r²SCAN run on rhombohedral La4CeTh3N8 in R-3m, No. 166 finished: volume of the unit cell (hexagonal axes, Z = 3) = 855.8 Å³